{"compound": "CaAg₂F₆", "space_group": "P1̄", "method": "r2SCAN+rVV10", "stiffness matrix element C45 [GPa]": 7.0, "stiffness matrix element C46 [GPa]": -5.3, "stiffness matrix element C56 [GPa]": -2.7}
{"compound": "Mg₃TiNi₂", "space_group": "Fd3̄m", "method": "r²SCAN", "stiffness matrix element C11 [GPa]": 149, "stiffness matrix element C12 [GPa]": 55.3, "stiffness matrix element C44 [GPa]": 58.3}
{"compound": "C₁₄H₁₁ClF₃N", "space_group": "P1̄", "method": "r2SCAN+rVV10", "stiffness matrix element C24 [GPa]": -2.4, "stiffness matrix element C25 [GPa]": 6.4, "stiffness matrix element C26 [GPa]": -6.6, "stiffness matrix element C34 [GPa]": -2.3, "stiffness matrix element C35 [GPa]": 5.5, "stiffness matrix element C36 [GPa]": -4.9}
{"compound": "Y₂FeAlC", "space_group": "P4/mmm", "method": "r²SCAN", "stiffness matrix element C11 [GPa]": 200, "stiffness matrix element C12 [GPa]": 19.2, "stiffness matrix element C13 [GPa]": 42.1, "stiffness matrix element C33 [GPa]": 237, "stiffness matrix element C44 [GPa]": 64.7, "stiffness matrix element C66 [GPa]": 24.2}
{"compound": "ScIn₃S₆", "space_group": "R3", "method": "r²SCAN", "stiffness matrix element C15 [GPa]": -3.7}
{"compound": "Ba₃PtAl₁₀O₂₀", "space_group": "C2/m", "method": "r²SCAN", "stiffness matrix element C44 [GPa]": 83.3, "stiffness matrix element C55 [GPa]": 78.6, "stiffness matrix element C66 [GPa]": 58.9, "stiffness matrix element C15 [GPa]": 5.4, "stiffness matrix element C25 [GPa]": 10.1, "stiffness matrix element C35 [GPa]": -9.4}
{"compound": "Ruddlesden–Popper BaLa₂In₂O₇", "method": "r²SCAN", "stiffness matrix element C11 [GPa]": 203, "stiffness matrix element C12 [GPa]": 102, "stiffness matrix element C13 [GPa]": 103, "stiffness matrix element C33 [GPa]": 195, "stiffness matrix element C44 [GPa]": 62.1, "stiffness matrix element C66 [GPa]": 61.6}
{"compound": "Ca5In4Ge", "space_group": "P4/mmm", "method": "r²SCAN", "stiffness matrix element C11 [GPa]": 52.8, "stiffness matrix element C12 [GPa]": 33.9, "stiffness matrix element C13 [GPa]": 33.0, "stiffness matrix element C33 [GPa]": 51.3, "stiffness matrix element C44 [GPa]": 37.7, "stiffness matrix element C66 [GPa]": 38.5}
{"compound": "Ca₃Zn₄Ge₂", "space_group": "C2/m", "method": "r²SCAN", "stiffness matrix element C11 [GPa]": 95.3, "stiffness matrix element C12 [GPa]": 33.9, "stiffness matrix element C13 [GPa]": 25.4, "stiffness matrix element C22 [GPa]": 139, "stiffness matrix element C23 [GPa]": 28.9, "stiffness matrix element C33 [GPa]": 106}
{"compound": "La₂YGa₂", "space_group": "P4/mbm", "method": "r²SCAN", "stiffness matrix element C11 [GPa]": 78.0, "stiffness matrix element C12 [GPa]": 40.1, "stiffness matrix element C13 [GPa]": 39.6, "stiffness matrix element C33 [GPa]": 86.0, "stiffness matrix element C44 [GPa]": 40.1, "stiffness matrix element C66 [GPa]": 32.7}
{"compound": "CuGa", "space_group": "P6/mmm", "method": "r²SCAN", "stiffness matrix element C11 [GPa]": 188, "stiffness matrix element C12 [GPa]": 91.8, "stiffness matrix element C13 [GPa]": 54.7, "stiffness matrix element C33 [GPa]": 199, "stiffness matrix element C44 [GPa]": 41.2}
{"compound": "As₂S₅", "space_group": "C2/c", "method": "r2SCAN+rVV10", "stiffness matrix element C11 [GPa]": 37.2, "stiffness matrix element C12 [GPa]": 7.8, "stiffness matrix element C13 [GPa]": 10.4, "stiffness matrix element C22 [GPa]": 17.1, "stiffness matrix element C23 [GPa]": 7.3, "stiffness matrix element C33 [GPa]": 59.6}
{"compound": "PdSb₂", "space_group": "Pnnm", "method": "r²SCAN", "stiffness matrix element C11 [GPa]": 115, "stiffness matrix element C12 [GPa]": 65.3, "stiffness matrix element C13 [GPa]": 90.7, "stiffness matrix element C22 [GPa]": 182, "stiffness matrix element C23 [GPa]": 52.4, "stiffness matrix element C33 [GPa]": 129}
{"compound": "ScZnIn", "space_group": "P6₃mc", "method": "r²SCAN", "stiffness matrix element C11 [GPa]": 160, "stiffness matrix element C12 [GPa]": 57.3, "stiffness matrix element C13 [GPa]": 37.5, "stiffness matrix element C33 [GPa]": 123, "stiffness matrix element C44 [GPa]": 63.5}
{"compound": "KRuTeO₆", "space_group": "P312", "method": "r²SCAN", "stiffness matrix element C11 [GPa]": 181, "stiffness matrix element C12 [GPa]": 92.3, "stiffness matrix element C13 [GPa]": 21.8, "stiffness matrix element C33 [GPa]": 46.4, "stiffness matrix element C44 [GPa]": 16.1, "stiffness matrix element C15 [GPa]": -5.9}
{"compound": "Ag₄Ni₂F₉", "space_group": "C2/c", "method": "r2SCAN+U", "remark": "elastically unstable", "stiffness matrix element C44 [GPa]": 4.4, "stiffness matrix element C55 [GPa]": 16.6, "stiffness matrix element C66 [GPa]": 6.6, "stiffness matrix element C15 [GPa]": 10.6, "stiffness matrix element C25 [GPa]": 4.5, "stiffness matrix element C35 [GPa]": 6.4}